r2SCAN predicts that RhRuV6 [Cmmm] has a number of 3d electrons per vanadium atom in filled states of 3.9, a vanadium 3d band centre (filled states only, Fermi level at zero) of -1.88 eV, a number of 4d electrons per ruthenium atom in filled states of 7.3, a ruthenium 4d band centre (filled states only, Fermi level at zero) of -3.53 eV, a number of 4d electrons per rhodium atom in filled states of 8.2 and a rhodium 4d band centre (filled states only, Fermi level at zero) of -4.07 eV.
r2SCAN+rVV10 predicts that C13SbN2H11Br2 [Cm] has a number of 2p electrons per nitrogen atom in filled states of 3.4, a nitrogen 2p band centre (filled states only, valence band top at zero) of -5.33 eV, a number of 1s electrons per hydrogen atom in filled states of 0.6, a hydrogen 1s band centre (filled states only, valence band top at zero) of -5.75 eV, a number of 2p electrons per carbon atom in filled states of 2.7 and a carbon 2p band centre (filled states only, valence band top at zero) of -5.24 eV.
r2SCAN gives GaCoLa2C [P4/mmm] a number of 5d electrons per lanthanum atom in filled states of 2.1, a lanthanum 5d band centre (filled states only, Fermi level at zero) of -2.23 eV, a number of 4f electrons per lanthanum atom in filled states of 0.2, a lanthanum 4f band centre (filled states only, Fermi level at zero) of -1.42 eV, a number of 3d electrons per cobalt atom in filled states of 7.6 and a cobalt 3d band centre (filled states only, Fermi level at zero) of -2.45 eV.
r2SCAN gives Au2YO4 [C2/c] a number of 4d electrons per yttrium atom in filled states of 1.1, an yttrium 4d band centre (filled states only, valence band top at zero) of -4.55 eV, a number of 5d electrons per gold atom in filled states of 9.0, a gold 5d band centre (filled states only, valence band top at zero) of -4.59 eV, a number of 2p electrons per oxygen atom in filled states of 4.9 and an oxygen 2p band centre (filled states only, valence band top at zero) of -4.20 eV.
r2SCAN+U predicts that Pu2Tl3Br8 [C2/m] has a number of 4p electrons per bromine atom in filled states of 5.3 and a bromine 4p band centre (filled states only, Fermi level at zero) of -4.25 eV.
r2SCAN gives MgZnS2 [P-4m2] a number of 3d electrons per zinc atom in filled states of 10, a zinc 3d band centre (filled states only, valence band top at zero) of -5.63 eV, a number of 3p electrons per sulfur atom in filled states of 5.4 and a sulfur 3p band centre (filled states only, valence band top at zero) of -1.85 eV.
r2SCAN predicts that Fe12Mg2P7 [Pm] has a number of 3d electrons per iron atom in filled states of 6.8, an iron 3d band centre (filled states only, Fermi level at zero) of -2.88 eV, a number of 3p electrons per phosphorus atom in filled states of 4.1 and a phosphorus 3p band centre (filled states only, Fermi level at zero) of -5.31 eV.
r2SCAN gives Pt2Ca2Sr3 [C2/c] a number of 5d electrons per platinum atom in filled states of 9.6 and a platinum 5d band centre (filled states only, Fermi level at zero) of -2.99 eV.
r2SCAN+U+rVV10 gives V3(P2O7)2 [P-1] a number of 3d electrons per vanadium atom in filled states of 3.2, a vanadium 3d band centre (filled states only, valence band top at zero) of -2.24 eV, a number of 3p electrons per phosphorus atom in filled states of 1.0, a phosphorus 3p band centre (filled states only, valence band top at zero) of -7.55 eV, a number of 2p electrons per oxygen atom in filled states of 4.9 and an oxygen 2p band centre (filled states only, valence band top at zero) of -5.36 eV.
r2SCAN predicts that Pr6N3S4Br [Pnma] has a number of 5d electrons per praseodymium atom in filled states of 1.7, a praseodymium 5d band centre (filled states only, valence band top at zero) of -2.38 eV, a number of 2p electrons per nitrogen atom in filled states of 4.0, a nitrogen 2p band centre (filled states only, valence band top at zero) of -1.13 eV, a number of 3p electrons per sulfur atom in filled states of 4.7 and a sulfur 3p band centre (filled states only, valence band top at zero) of -2.28 eV.
r2SCAN predicts that Co2La3Ge7 [Cmmm] has a number of 5d electrons per lanthanum atom in filled states of 2.3, a lanthanum 5d band centre (filled states only, Fermi level at zero) of -2.87 eV, a number of 4f electrons per lanthanum atom in filled states of 0.2, a lanthanum 4f band centre (filled states only, Fermi level at zero) of -1.62 eV, a number of 3d electrons per cobalt atom in filled states of 8.0 and a cobalt 3d band centre (filled states only, Fermi level at zero) of -1.78 eV.
r2SCAN+rVV10 predicts that NpCaNa2Se4 [P2/m] has a number of 6d electrons per neptunium atom in filled states of 2.3, a number of 5f electrons per neptunium atom in filled states of 3.9, a neptunium 5f band centre (filled states only, valence band top at zero) of -0.78 eV, a number of 4p electrons per selenium atom in filled states of 4.9 and a selenium 4p band centre (filled states only, valence band top at zero) of -1.63 eV.
r2SCAN predicts that CsCl-type HgCa has a number of 5d electrons per mercury atom in filled states of 10 and a mercury 5d band centre (filled states only, Fermi level at zero) of -7.56 eV.
r2SCAN predicts that Zr2CrNa3S6 [C2/m] has a number of 3d electrons per chromium atom in filled states of 4.7, a chromium 3d band centre (filled states only, Fermi level at zero) of -2.64 eV, a number of 4d electrons per zirconium atom in filled states of 2.7, a number of 3p electrons per sulfur atom in filled states of 4.9 and a sulfur 3p band centre (filled states only, Fermi level at zero) of -4.35 eV.
r2SCAN gives Ir6ZrMg5 [Cmmm] a number of 4d electrons per zirconium atom in filled states of 3.1, a zirconium 4d band centre (filled states only, Fermi level at zero) of -3.09 eV, a number of 5d electrons per iridium atom in filled states of 8.4 and an iridium 5d band centre (filled states only, Fermi level at zero) of -2.23 eV.
r2SCAN+U predicts that WCoMg2O6 [P2_1/c] has a number of 3d electrons per cobalt atom in filled states of 7.2, a cobalt 3d band centre (filled states only, valence band top at zero) of -2.43 eV, a number of 5d electrons per tungsten atom in filled states of 3.0, a tungsten 5d band centre (filled states only, valence band top at zero) of -5.00 eV, a number of 2p electrons per oxygen atom in filled states of 5.1 and an oxygen 2p band centre (filled states only, valence band top at zero) of -3.07 eV.
r2SCAN predicts that Ba2Pt5Ga4 [Fmmm] has a number of 4p electrons per gallium atom in filled states of 2.3 and a gallium 4p band centre (filled states only, Fermi level at zero) of -3.62 eV.
r2SCAN gives CoYLa2 [Pnma] a number of 5d electrons per lanthanum atom in filled states of 2.4, a lanthanum 5d band centre (filled states only, Fermi level at zero) of -1.34 eV, a number of 4f electrons per lanthanum atom in filled states of 0.1, a lanthanum 4f band centre (filled states only, Fermi level at zero) of -1.06 eV, a number of 4d electrons per yttrium atom in filled states of 1.9 and an yttrium 4d band centre (filled states only, Fermi level at zero) of -1.23 eV.
r2SCAN gives Sc6BiSe3S2 [C2/m] a number of 6s electrons per bismuth atom in filled states of 1.6, a bismuth 6s band centre (filled states only, Fermi level at zero) of -11.80 eV, a number of 6p electrons per bismuth atom in filled states of 4.0, a bismuth 6p band centre (filled states only, Fermi level at zero) of -3.04 eV, a number of 3d electrons per scandium atom in filled states of 1.9 and a scandium 3d band centre (filled states only, Fermi level at zero) of -3.16 eV.
r2SCAN gives AlAuMgCa [Cmc2_1] a number of 5d electrons per gold atom in filled states of 9.7, a gold 5d band centre (filled states only, Fermi level at zero) of -5.39 eV, a number of 3p electrons per aluminum atom in filled states of 3.2 and an aluminum 3p band centre (filled states only, Fermi level at zero) of -2.29 eV.
r2SCAN gives In2NiMg8 [Immm] a number of 3d electrons per nickel atom in filled states of 9.2, a nickel 3d band centre (filled states only, Fermi level at zero) of -1.63 eV, a number of 5s electrons per indium atom in filled states of 1.7, an indium 5s band centre (filled states only, Fermi level at zero) of -5.82 eV, a number of 5p electrons per indium atom in filled states of 3.8 and an indium 5p band centre (filled states only, Fermi level at zero) of -2.47 eV.
r2SCAN gives Sn3In3Ca2 [Pmmm] a number of 5p electrons per tin atom in filled states of 2.8 and a tin 5p band centre (filled states only, Fermi level at zero) of -2.59 eV.
r2SCAN predicts that thenardite-type Cd2SiO4 has a number of 4d electrons per cadmium atom in filled states of 9.9, a cadmium 4d band centre (filled states only, valence band top at zero) of -6.36 eV, a number of 3p electrons per silicon atom in filled states of 0.9, a silicon 3p band centre (filled states only, valence band top at zero) of -3.85 eV, a number of 2p electrons per oxygen atom in filled states of 5.2 and an oxygen 2p band centre (filled states only, valence band top at zero) of -2.50 eV.
r2SCAN gives AlSbO4 [I4_1md] a number of 3p electrons per aluminum atom in filled states of 0.7, an aluminum 3p band centre (filled states only, valence band top at zero) of -4.31 eV, a number of 5s electrons per antimony atom in filled states of 0.7, an antimony 5s band centre (filled states only, valence band top at zero) of -8.79 eV, a number of 5p electrons per antimony atom in filled states of 1.1 and an antimony 5p band centre (filled states only, valence band top at zero) of -5.41 eV.
r2SCAN predicts that PdBi2O4 [Pbca] has a number of 6s electrons per bismuth atom in filled states of 1.7, a bismuth 6s band centre (filled states only, valence band top at zero) of -9.09 eV, a number of 6p electrons per bismuth atom in filled states of 1.5, a bismuth 6p band centre (filled states only, valence band top at zero) of -4.21 eV, a number of 4d electrons per palladium atom in filled states of 8.6 and a palladium 4d band centre (filled states only, valence band top at zero) of -2.25 eV.
r2SCAN predicts that InPt7 [Fm-3m] has a number of 5d electrons per platinum atom in filled states of 9.0, a platinum 5d band centre (filled states only, Fermi level at zero) of -3.30 eV, a number of 5s electrons per indium atom in filled states of 1.1, an indium 5s band centre (filled states only, Fermi level at zero) of -7.16 eV, a number of 5p electrons per indium atom in filled states of 2.2 and an indium 5p band centre (filled states only, Fermi level at zero) of -4.99 eV.
r2SCAN+U predicts that PuBaRbO4 [I4mm] has a number of 5f electrons per plutonium atom in filled states of 4.7, a plutonium 5f band centre (filled states only, valence band top at zero) of -1.55 eV, a number of 2p electrons per oxygen atom in filled states of 4.9 and an oxygen 2p band centre (filled states only, valence band top at zero) of -2.18 eV.
r2SCAN gives Ru2GdCe2 [C2/c] a number of 5d electrons per cerium atom in filled states of 2.5, a cerium 5d band centre (filled states only, Fermi level at zero) of -2.38 eV, a number of 4f electrons per cerium atom in filled states of 1.1, a cerium 4f band centre (filled states only, Fermi level at zero) of -1.51 eV, a number of 5d electrons per gadolinium atom in filled states of 1.9 and a gadolinium 5d band centre (filled states only, Fermi level at zero) of -1.80 eV.
r2SCAN+rVV10 predicts that SrRb2Cl4 [Pbam] has a number of 4p electrons per rubidium atom in filled states of 6.0, a rubidium 4p band centre (filled states only, valence band top at zero) of -8.15 eV, a number of 3p electrons per chlorine atom in filled states of 5.8 and a chlorine 3p band centre (filled states only, valence band top at zero) of -0.66 eV.
r2SCAN gives GaCuPt2Sr [I-4m2] a number of 4p electrons per gallium atom in filled states of 2.2 and a gallium 4p band centre (filled states only, Fermi level at zero) of -3.70 eV.
r2SCAN predicts that Th2CoB10 [Pbam] has a number of 6d electrons per thorium atom in filled states of 2.2, a thorium 6d band centre (filled states only, Fermi level at zero) of -4.54 eV, a number of 5f electrons per thorium atom in filled states of 0.7, a thorium 5f band centre (filled states only, Fermi level at zero) of -2.54 eV, a number of 3d electrons per cobalt atom in filled states of 7.8 and a cobalt 3d band centre (filled states only, Fermi level at zero) of -2.51 eV.
r2SCAN gives AlCr8Ta3 [P3m1] a number of 5d electrons per tantalum atom in filled states of 3.9, a tantalum 5d band centre (filled states only, Fermi level at zero) of -2.31 eV, a number of 3d electrons per chromium atom in filled states of 5.2, a chromium 3d band centre (filled states only, Fermi level at zero) of -1.98 eV, a number of 3p electrons per aluminum atom in filled states of 2.4 and an aluminum 3p band centre (filled states only, Fermi level at zero) of -3.28 eV.